With DFT-r2SCAN, we obtain for Co6ZnAl5 in Cmmm a Co 3d PDOS at EF (states/eV/Co atom) of 0.29, a Zn 3d PDOS at EF (states/eV/Zn atom) of 0.012 and an Al 3p PDOS at EF (states/eV/Al atom) of 0.068.

Calculations on Mg3MnTa2N6 in C2/m with DFT-r2SCAN yield a Mn 3d PDOS at EF (states/eV/Mn atom) of 0.45, a Ta 5d PDOS at EF (states/eV/Ta atom) of 0.11 and a N 2p PDOS at EF (states/eV/N atom) of 0.074.

Calculations on Pu2Mo3Si4 in P21/c with DFT-r2SCAN yield a Pu 6d PDOS at EF (states/eV/Pu atom) of 0.23, a Pu 5f PDOS at EF (states/eV/Pu atom) of 1.91, a Mo 4d PDOS at EF (states/eV/Mo atom) of 0.76 and a Si 3p PDOS at EF (states/eV/Si atom) of 0.093.

With DFT-r2SCAN, we obtain for Ag2AuSb in I4/mmm an Ag 4d PDOS at EF (states/eV/Ag atom) of 0.050, an Au 5d PDOS at EF (states/eV/Au atom) of 0.080, a Sb 5s PDOS at EF (states/eV/Sb atom) of 0.060 and a Sb 5p PDOS at EF (states/eV/Sb atom) of 0.50.

With DFT-r2SCAN, we obtain for ScPdAu6 in C2/m a Sc 3d PDOS at EF (states/eV/Sc atom) of 0.72, a Pd 4d PDOS at EF (states/eV/Pd atom) of 0.29 and an Au 5d PDOS at EF (states/eV/Au atom) of 0.098.

With DFT-r2SCAN, we obtain for Pd8AuGe2 in Immm a Pd 4d PDOS at EF (states/eV/Pd atom) of 0.31, an Au 5d PDOS at EF (states/eV/Au atom) of 0.24, a Ge 4s PDOS at EF (states/eV/Ge atom) of 0.095 and a Ge 4p PDOS at EF (states/eV/Ge atom) of 0.38.

Calculations on Sc4Mg3Al in R-3m with DFT-r2SCAN yield a Sc 3d PDOS at EF (states/eV/Sc atom) of 1.44 and an Al 3p PDOS at EF (states/eV/Al atom) of 0.22.

With DFT-r2SCAN, we obtain for Pd2Cu2Ag3 in Cmmm a Pd 4d PDOS at EF (states/eV/Pd atom) of 0.25, a Cu 3d PDOS at EF (states/eV/Cu atom) of 0.14 and an Ag 4d PDOS at EF (states/eV/Ag atom) of 0.046.

Calculations on Mg2Zn2Al3 in C2/m with DFT-r2SCAN yield a Zn 3d PDOS at EF (states/eV/Zn atom) of 0.009 and an Al 3p PDOS at EF (states/eV/Al atom) of 0.35.

With DFT-r2SCAN, we obtain for Zr5Pb3Ge in P63/mcm a Zr 4d PDOS at EF (states/eV/Zr atom) of 0.83, a Pb 6s PDOS at EF (states/eV/Pb atom) of 0.010, a Pb 6p PDOS at EF (states/eV/Pb atom) of 0.12, a Ge 4s PDOS at EF (states/eV/Ge atom) of 0.009 and a Ge 4p PDOS at EF (states/eV/Ge atom) of 0.23.

With DFT-r2SCAN, we obtain for La2Pd5Si in I4mm a La 5d PDOS at EF (states/eV/La atom) of 0.075, a La 4f PDOS at EF (states/eV/La atom) of 0.015, a Pd 4d PDOS at EF (states/eV/Pd atom) of 0.062 and a Si 3p PDOS at EF (states/eV/Si atom) of 0.23.

Calculations on VFe4Ga in Cmmm with DFT-r2SCAN yield a V 3d PDOS at EF (states/eV/V atom) of 0.84, a Fe 3d PDOS at EF (states/eV/Fe atom) of 0.56, a Ga 4s PDOS at EF (states/eV/Ga atom) of 0.044 and a Ga 4p PDOS at EF (states/eV/Ga atom) of 0.24.

With DFT-r2SCAN, we obtain for Y2ZrAl in Imm2 an Y 4d PDOS at EF (states/eV/Y atom) of 0.58, a Zr 4d PDOS at EF (states/eV/Zr atom) of 1.05 and an Al 3p PDOS at EF (states/eV/Al atom) of 0.33.

Calculations on La2Rh3IrGe4 in P-4m2 with DFT-r2SCAN yield a La 5d PDOS at EF (states/eV/La atom) of 0.77, a La 4f PDOS at EF (states/eV/La atom) of 0.091, a Rh 4d PDOS at EF (states/eV/Rh atom) of 0.49, an Ir 5d PDOS at EF (states/eV/Ir atom) of 0.37, a Ge 4s PDOS at EF (states/eV/Ge atom) of 0.048 and a Ge 4p PDOS at EF (states/eV/Ge atom) of 0.42.

Calculations on La2CoIn in P4/mmm with DFT-r2SCAN yield a La 5d PDOS at EF (states/eV/La atom) of 0.68, a La 4f PDOS at EF (states/eV/La atom) of 0.088, a Co 3d PDOS at EF (states/eV/Co atom) of 0.20, an In 5s PDOS at EF (states/eV/In atom) of 0.029 and an In 5p PDOS at EF (states/eV/In atom) of 0.44.

With DFT-r2SCAN, we obtain for CrAuAl2 in P4/mmm a Cr 3d PDOS at EF (states/eV/Cr atom) of 0.61, an Au 5d PDOS at EF (states/eV/Au atom) of 0.086 and an Al 3p PDOS at EF (states/eV/Al atom) of 0.21.

Calculations on ScPd8Bi2 in C2/m with DFT-r2SCAN yield a Sc 3d PDOS at EF (states/eV/Sc atom) of 0.42, a Pd 4d PDOS at EF (states/eV/Pd atom) of 0.29, a Bi 6s PDOS at EF (states/eV/Bi atom) of 0.062 and a Bi 6p PDOS at EF (states/eV/Bi atom) of 0.52.

With DFT-r2SCAN, we obtain for Y4RuIr3 in I4/mmm an Y 4d PDOS at EF (states/eV/Y atom) of 0.21, a Ru 4d PDOS at EF (states/eV/Ru atom) of 0.36 and an Ir 5d PDOS at EF (states/eV/Ir atom) of 0.37.

With DFT-r2SCAN, we obtain for Ba3ZnGe3 in C2/m a Ba 5d PDOS at EF (states/eV/Ba atom) of 0.15, a Zn 3d PDOS at EF (states/eV/Zn atom) of 0.002, a Ge 4s PDOS at EF (states/eV/Ge atom) of 0.016 and a Ge 4p PDOS at EF (states/eV/Ge atom) of 0.088.

With DFT-r2SCAN, we obtain for Ca3Cu11 in Immm a Ca 3d PDOS at EF (states/eV/Ca atom) of 0.34 and a Cu 3d PDOS at EF (states/eV/Cu atom) of 0.082.

Calculations on Sr2In3Al in Cm with DFT-r2SCAN yield a Sr 4d PDOS at EF (states/eV/Sr atom) of 0.24, an In 5s PDOS at EF (states/eV/In atom) of 0.048, an In 5p PDOS at EF (states/eV/In atom) of 0.18 and an Al 3p PDOS at EF (states/eV/Al atom) of 0.21.

With DFT-r2SCAN, we obtain for Ba2Sn8Sb in P-1 a Ba 5d PDOS at EF (states/eV/Ba atom) of 0.35, a Sn 5s PDOS at EF (states/eV/Sn atom) of 0.072, a Sn 5p PDOS at EF (states/eV/Sn atom) of 0.34, a Sb 5s PDOS at EF (states/eV/Sb atom) of 0.038 and a Sb 5p PDOS at EF (states/eV/Sb atom) of 0.44.

Calculations on Sr2Ca2Ag15 in R-3m with DFT-r2SCAN yield a Sr 4d PDOS at EF (states/eV/Sr atom) of 0.62, a Ca 3d PDOS at EF (states/eV/Ca atom) of 0.49 and an Ag 4d PDOS at EF (states/eV/Ag atom) of 0.043.

With DFT-r2SCAN, we obtain for Ca2Pd5Sb2 in P4/mmm a Ca 3d PDOS at EF (states/eV/Ca atom) of 0.19, a Pd 4d PDOS at EF (states/eV/Pd atom) of 0.22, a Sb 5s PDOS at EF (states/eV/Sb atom) of 0.042 and a Sb 5p PDOS at EF (states/eV/Sb atom) of 0.43.